{"formula": "Pbcn W2C(010) on Cmmm Ta5B6(010)", "xc": "r2SCAN+rVV10", "minimum atom–atom distance between film and substrate [angstrom]": 1.62}
{"formula": "C18H16MnN5O4", "sg": "P-1", "xc": "r2SCAN+rVV10", "bulk modulus [GPa]": 16}
{"formula": "CH4N2Se", "sg": "Pnma", "xc": "r2SCAN+D3(BJ)", "CBM effective mass [mₑ]": 1.43}
{"formula": "CrNi2Ir", "sg": "P3121", "xc": "r2SCAN", "net magnetization [μB/atom]": 0.64}
{"formula": "C18H28F6O6Zn", "sg": "P-1", "xc": "r2SCAN + SOC", "magnitude of the valence-band spin splitting [meV]": 0.00, "α (VB spin splitting) [eV Å]": 0.00, "CB spin splitting [meV]": 0.00, "CB spin-splitting coefficient α [eV Å]": 0.00}
{"formula": "ScZrMoO6", "sg": "P42nm", "xc": "r2SCAN+U", "bulk modulus [GPa]": 211}
{"formula": "Cu2NiF6", "sg": "C2/m", "xc": "r2SCAN+U", "enthalpy of formation [eV/atom]": -1.98}
{"formula": "Pt2NiAl3", "sg": "R3m", "case": "-0.5% biaxial strain in the (11-20) plane", "xc": "PBEsol", "near-Fermi-level density of states (DOS, window half-width ≈ 0.2 eV) [states/eV per atom]": 0.477, "ΔE vs. the undeformed cell [meV atom⁻¹]": 0.287, "avg. in-plane stress (+ = tension) [GPa]": -0.546}
{"formula": "Mo3P2", "sg": "Pnma", "xc": "r2SCAN", "Re(ε) at 633 nm": 7.4, "imaginary part of the relative permittivity at 633 nm": 24}
{"formula": "SrPd2GeSb", "sg": "P4/nmm", "xc": "r2SCAN", "Sr 4d partial density of states at the Fermi level per eV per Sr atom": 0.42, "Pd 4d partial density of states at the Fermi level per eV per Pd atom": 0.33, "Ge 4s partial density of states at the Fermi level per eV per Ge atom": 0.098, "Ge 4p partial density of states at the Fermi level per eV per Ge atom": 0.44, "Sb 5s partial density of states at the Fermi level per eV per Sb atom": 0.029, "Sb 5p partial density of states at the Fermi level per eV per Sb atom": 0.64}
{"formula": "CsSr2BiO5", "sg": "Immm", "xc": "PBEsol", "calculated direct band gap [eV]": 1.344}
{"formula": "SrMg2H6", "sg": "P4/mmm", "xc": "PET-OMAD-S (machine-learned potential)", "wavenumber of the lowest-lying optical phonon at the Brillouin zone centre (negative if imaginary) [cm⁻¹]": 165.5}
{"formula": "B2 RuGa", "sg": "Pm-3m", "case": "(110) surface plane, outermost layer RuGa, subsurface RuGa", "xc": "r2SCAN", "shift of the outer Ru atoms toward the vacuum, relative to the slab midplane [angstrom]": -0.07, "shift of the outer Ga atoms toward the vacuum, relative to the slab midplane [angstrom]": 0.06}
{"formula": "IGZO", "sg": "R3m", "case": "lithium at the zinc position (Li_Zn)", "xc": "r2SCAN with HSE06 band edges", "transition level ε(1-/0) measured from the VBM [eV]": 0.81, "transition level ε(1-/0) measured down from the CBM [eV]": 2.20}
{"formula": "BaZnTi2N4", "sg": "P4/nmm", "xc": "PET-MAD, harmonic, on a structure that the potential relaxed and DFT didn't", "lowest zone-center optical phonon frequency (MLIP, imaginary shown as negative) [cm⁻¹]": 65, "maximum phonon frequency at Γ from a machine-learned interatomic potential (no NAC) [cm⁻¹]": 755, "MLIP-predicted frequency of the softest cell-doubling mode (negative for an unstable mode) [cm⁻¹]": 35, "frequency of the most unstable phonon mode with a machine-learned interatomic potential (negative, or 0 if all modes are stable) [cm⁻¹]": 0, "maximum phonon frequency (machine-learning potential) [cm⁻¹]": 798, "average phonon frequency from a machine-learning interatomic potential [cm⁻¹]": 339}
{"formula": "LaFe3Al2", "sg": "P6/mmm", "xc": "r2SCAN", "imaginary part of the interband dielectric function at 0.5 eV": 52, "imaginary part of the interband dielectric function at 0.75 eV": 37, "imaginary part of the interband dielectric function at 1 eV": 31, "imaginary part of the interband dielectric function at 1.25 eV": 28, "imaginary part of the interband dielectric function at 1.5 eV": 28, "imaginary part of the interband dielectric function at 2 eV": 24}
{"formula": "SmAuSn", "sg": "P63mc", "case": "electrons as charge carriers", "xc": "HSE06", "thermoelectric power at room temperature and a carrier density of 1e+18 cm⁻³ [uV/K]": -17, "thermoelectric power at room temperature and a carrier density of 1e+19 cm⁻³ [uV/K]": -17, "thermoelectric power at room temperature and a carrier density of 1e+20 cm⁻³ [uV/K]": -20, "thermoelectric power at room temperature and a carrier density of 1e+21 cm⁻³ [uV/K]": -30}
{"formula": "YSbO3", "sg": "R3m", "xc": "HSE06", "enthalpy of formation [eV/atom]": -2.53}
{"formula": "NbVAl", "sg": "Imma", "xc": "r2SCAN + SOC", "V orbital moment for magnetization along the c axis [Bohr magnetons]": -0.020}
{"formula": "LaErS3", "sg": "Pnma", "xc": "r2SCAN", "electron DOS effective mass [mₑ]": 0.47, "effective density of states at the conduction band edge at room temperature [per cm³]": 8.2e+18, "ΔE to next CB [eV]": 0.14, "hole mass [mₑ]": 1.6, "DOS effective mass m*_DOS (holes) [mₑ]": 1.4, "effective DOS N_v (T = 300 K) [per cm³]": 4.3e+19}
{"formula": "SnZr3S8", "sg": "C2/m", "xc": "rVV10", "remark": "without LO-TO splitting", "highest Γ-point phonon frequency [cm⁻¹]": 331}
{"formula": "WSi2O6", "sg": "C2/c", "xc": "r2SCAN+U", "calculated minimum direct energy gap [eV]": 1.93}
{"formula": "La3Pt8Ga3", "sg": "Immm", "case": "(123) surface plane", "xc": "r2SCAN+rVV10", "work function Φ [eV]": 3.97}
{"formula": "SrLuSb", "sg": "I4/mmm", "xc": "PBEsol", "cell volume per atom [A^3/atom]": 30.8}